First-principles data

Crystal  Symmetry  Method  Result
tetragonal Pt7InP2  I4/mmm, #139  r2SCAN  avg. Bader vol. (Pt) 17.4 Å³; avg. Bader vol. (In) 13.0 Å³; avg. Bader vol. (P) 11.0 Å³
orthorhombic TiOCl  Pmmn, #59  r²SCAN+U+rVV10  avg. Bader vol. (Ti) 8.8 Å³; avg. Bader vol. (O) 13.2 Å³; avg. Bader vol. (Cl) 29.4 Å³
Ca2MgPtO6  C2/m  r2SCAN  avg. Bader vol. (Ca) 11.8 Å³; avg. Bader vol. (Mg) 4.4 Å³; avg. Bader vol. (Pt) 10.9 Å³; avg. Bader vol. (O) 12.8 Å³
hexagonal Ho2OSeF2  P63/m, #176  r2SCAN  avg. Bader vol. (Ho) 13.3 Å³; avg. Bader vol. (O) 11.7 Å³; avg. Bader vol. (Se) 28.9 Å³; avg. Bader vol. (F) 12.3 Å³
La3Ag4Si4  Immm  r2SCAN  avg. Bader vol. (La) 22.7 Å³; avg. Bader vol. (Ag) 21.8 Å³; avg. Bader vol. (Si) 21.6 Å³
monoclinic MnV2Se4  C2/m, #12  r2SCAN  avg. Bader vol. (Mn) 12.1 Å³; avg. Bader vol. (V) 10.6 Å³; avg. Bader vol. (Se) 26.9 Å³
orthorhombic Cs4As3  Cmcm, #63  r²SCAN+rVV10  avg. Bader vol. (Cs) 39.8 Å³; avg. Bader vol. (As) 40.1 Å³
hexagonal Au2InAl2  P63/mmc, #194  r2SCAN  avg. Bader vol. (Au) 31.6 Å³; avg. Bader vol. (In) 18.9 Å³; avg. Bader vol. (Al) 8.4 Å³
triclinic Rb4SnSiSe6  P1, #1  r²SCAN+rVV10  avg. Bader vol. (Rb) 29.8 Å³; avg. Bader vol. (Sn) 21.6 Å³; avg. Bader vol. (Si) 8.8 Å³; avg. Bader vol. (Se) 43.5 Å³
monoclinic TiTaSe4  C2/m, #12  r²SCAN+rVV10  avg. Bader vol. (Ti) 9.6 Å³; avg. Bader vol. (Ta) 13.3 Å³; avg. Bader vol. (Se) 27.5 Å³
C16H16N2O2S  P-1  r²SCAN+rVV10  avg. Bader vol. (C) 9.8 Å³; avg. Bader vol. (H) 6.1 Å³; avg. Bader vol. (O) 15.8 Å³; avg. Bader vol. (N) 12.8 Å³; avg. Bader vol. (S) 30.8 Å³
monoclinic K3Sr2SbO6  C2/m, #12  r2SCAN  avg. Bader vol. (K) 19.4 Å³; avg. Bader vol. (Sr) 17.1 Å³; avg. Bader vol. (Sb) 9.7 Å³; avg. Bader vol. (O) 16.2 Å³
trigonal CaZnSnF6  P312, #149  r2SCAN  avg. Bader vol. (Ca) 11.8 Å³; avg. Bader vol. (Zn) 8.7 Å³; avg. Bader vol. (Sn) 20.5 Å³; avg. Bader vol. (F) 16.0 Å³
cubic CuAuZnAl  F-43m, #216  r2SCAN  avg. Bader vol. (Cu) 14.2 Å³; avg. Bader vol. (Au) 24.0 Å³; avg. Bader vol. (Zn) 11.7 Å³; avg. Bader vol. (Al) 7.4 Å³
KCa7Si3O12F3  P31c  r2SCAN  avg. Bader vol. (K) 17.1 Å³; avg. Bader vol. (Ca) 11.7 Å³; avg. Bader vol. (Si) 2.8 Å³; avg. Bader vol. (O) 15.6 Å³; avg. Bader vol. (F) 13.0 Å³
monoclinic Cu3Au2Zn2  C2/m, #12  r2SCAN  avg. Bader vol. (Cu) 12.3 Å³; avg. Bader vol. (Au) 18.6 Å³; avg. Bader vol. (Zn) 11.7 Å³